According to r2SCAN, copper indium sulfide (No. 65) has a magnetic moment of 0.00 μB per formula unit.

At the r2SCAN level, ZrMo₂O₆ (No. 136) shows a magnetic moment of 4.00 μB per formula unit.

At the r2SCAN level, Mn₃Fe₂Co₃ (No. 25) (remark: doubtful; another spin order may be lower) shows a magnetic moment of 1.72 μB per formula unit.

According to HSE06, Cu10W8O29 (Fmm2) has a magnetic moment of 0.00 μB per formula unit.

At the r2SCAN level, TiVWCr (No. 216) shows a magnetic moment of 0.00 μB per formula unit.

At the r²SCAN+rVV10 level, Fe₃PtNi₁₂ (No. 123) shows a magnetic moment of 18.10 μB per formula unit.

According to PBEsol, FeNiO₃ (No. 148) has a magnetic moment of 0.00 μB per formula unit.

At the r²SCAN+D4 level, W₈Sb₃As₃Se₁₆ (No. 143) shows a magnetic moment of 0.00 μB per formula unit.

At the r2SCAN level, Tb₂Ir₂CuBe (No. 12) (remark: 4f moments left out) shows a magnetic moment of 0.00 μB per formula unit.

According to r2SCAN, B2 MnNi has a magnetic moment of 4.79 μB per formula unit.

According to DD-r²SCANH, manganese hexafluorotitanate (No. 2) has a magnetic moment of 0.00 μB per formula unit.

At the HSE06+D3 level, molybdenum sesquisulfide (No. 11) (remark: in its own antiferromagnetic order) shows a magnetic moment of 0.00 μB per formula unit.